DFT results

Mg$_{2}$Au$_{4}$Zn$_{3}$ (space group No. 12) by DFT (r2SCAN) -> interband ε2 (3 eV) 6.5, interband ε2 (5 eV) 3.6
MoFe$_{2}$Ni (space group No. 123) by DFT (r2SCAN) -> interband ε2 (3 eV) 27, interband ε2 (5 eV) 8.0
Mg$_{4}$Pd$_{4}$Pt$_{5}$ (space group No. 87) by DFT (r2SCAN) -> interband ε2 (3 eV) 10, interband ε2 (5 eV) 5.4
Sc3Ir4Ga (space group R-3m) by DFT (r2SCAN) -> interband ε2 (0.5 eV) 91, interband ε2 (0.75 eV) 92, interband ε2 (1 eV) 70, interband ε2 (1.25 eV) 54, interband ε2 (1.5 eV) 24, interband ε2 (2 eV) 17
CrMnPtGa (space group No. 216) by DFT (r2SCAN) -> interband ε2 (3 eV) 12, interband ε2 (5 eV) 9.2
HfSiAs (space group No. 129) by DFT (r2SCAN) -> interband ε2 (0.5 eV) 25, interband ε2 (0.75 eV) 17, interband ε2 (1 eV) 17, interband ε2 (1.25 eV) 14, interband ε2 (1.5 eV) 11, interband ε2 (2 eV) 12
ScAuGe (space group No. 62) by DFT (r2SCAN) -> interband ε2 (0.5 eV) 18, interband ε2 (0.75 eV) 21, interband ε2 (1 eV) 22, interband ε2 (1.25 eV) 26, interband ε2 (1.5 eV) 28, interband ε2 (2 eV) 27
CaPt$_{2}$As$_{2}$ (space group No. 129) by DFT (r2SCAN) -> interband ε2 (3 eV) 8.2, interband ε2 (5 eV) 6.8
La$_{2}$NiGa$_{4}$Sn$_{2}$ (space group No. 139) by DFT (r2SCAN) -> interband ε2 (0.5 eV) 82, interband ε2 (0.75 eV) 56, interband ε2 (1 eV) 51, interband ε2 (1.25 eV) 40, interband ε2 (1.5 eV) 33, interband ε2 (2 eV) 23
Fe$_{5}$Co$_{3}$ (space group No. 123) by DFT (r2SCAN) -> interband ε2 (0.5 eV) 16, interband ε2 (0.75 eV) 34, interband ε2 (1 eV) 29, interband ε2 (1.25 eV) 22, interband ε2 (1.5 eV) 19, interband ε2 (2 eV) 20
CuAg$_{2}$Zn$_{4}$ (space group No. 12) by DFT (r2SCAN) -> interband ε2 (3 eV) 8.4, interband ε2 (5 eV) 3.2
GaHfTa$_{2}$N$_{2}$ (space group No. 194) by DFT (r2SCAN) -> interband ε2 (0.5 eV) 62, interband ε2 (0.75 eV) 32, interband ε2 (1 eV) 19, interband ε2 (1.25 eV) 16, interband ε2 (1.5 eV) 20, interband ε2 (2 eV) 31
SrNi$_{4}$Ge$_{4}$ (space group No. 87) by DFT (r2SCAN) -> interband ε2 (0.5 eV) 18, interband ε2 (0.75 eV) 10, interband ε2 (1 eV) 15, interband ε2 (1.25 eV) 20, interband ε2 (1.5 eV) 29, interband ε2 (2 eV) 28
K$_{3}$Nb$_{8}$O$_{21}$ (space group No. 193) by DFT (r2SCAN) -> interband ε2 (0.5 eV) 1.5, interband ε2 (0.75 eV) 0.56, interband ε2 (1 eV) 1.2, interband ε2 (1.25 eV) 0.58, interband ε2 (1.5 eV) 0.45, interband ε2 (2 eV) 0.39
MnRhGa2 (space group P4/mmm) by DFT (r2SCAN) -> interband ε2 (3 eV) 12, interband ε2 (5 eV) 10
Ba$_{2}$Rh$_{2}$Ge (space group No. 15) by DFT (r2SCAN) -> interband ε2 (0.5 eV) 31, interband ε2 (0.75 eV) 25, interband ε2 (1 eV) 31, interband ε2 (1.25 eV) 22, interband ε2 (1.5 eV) 17, interband ε2 (2 eV) 17
YPt5Ge (space group P4/mmm) by DFT (r2SCAN) -> interband ε2 (0.5 eV) 5.2, interband ε2 (0.75 eV) 15, interband ε2 (1 eV) 17, interband ε2 (1.25 eV) 22, interband ε2 (1.5 eV) 26, interband ε2 (2 eV) 32
SrScZn$_{2}$ (space group No. 123) by DFT (r2SCAN) -> interband ε2 (3 eV) 7.5, interband ε2 (5 eV) 6.0
La$_{3}$Cu$_{2}$Ag (space group No. 164) by DFT (r2SCAN) -> interband ε2 (0.5 eV) 34, interband ε2 (0.75 eV) 27, interband ε2 (1 eV) 21, interband ε2 (1.25 eV) 18, interband ε2 (1.5 eV) 15, interband ε2 (2 eV) 14
Ca$_{6}$Ag$_{5}$Sn (space group No. 71) by DFT (r2SCAN) -> interband ε2 (0.5 eV) 53, interband ε2 (0.75 eV) 41, interband ε2 (1 eV) 29, interband ε2 (1.25 eV) 22, interband ε2 (1.5 eV) 11, interband ε2 (2 eV) 7.1
Ba$_{4}$YCu$_{3}$O$_{9}$ (space group No. 223) by DFT (r2SCAN) -> interband ε2 (0.5 eV) 0.79, interband ε2 (0.75 eV) 0.26, interband ε2 (1 eV) 0.42, interband ε2 (1.25 eV) 0.89, interband ε2 (1.5 eV) 1.0, interband ε2 (2 eV) 0.78
RhPtAl2 (space group P4/mmm) by DFT (r2SCAN) -> interband ε2 (0.5 eV) 33, interband ε2 (0.75 eV) 38, interband ε2 (1 eV) 19, interband ε2 (1.25 eV) 11, interband ε2 (1.5 eV) 10, interband ε2 (2 eV) 8.6
Zr2NiSb2 (space group P63/mmc) by DFT (r2SCAN) -> interband ε2 (0.5 eV) 64, interband ε2 (0.75 eV) 41, interband ε2 (1 eV) 32, interband ε2 (1.25 eV) 25, interband ε2 (1.5 eV) 21, interband ε2 (2 eV) 17
Sc4Ni2Pt (space group R-3m) by DFT (r2SCAN) -> interband ε2 (0.5 eV) 56, interband ε2 (0.75 eV) 51, interband ε2 (1 eV) 36, interband ε2 (1.25 eV) 25, interband ε2 (1.5 eV) 18, interband ε2 (2 eV) 12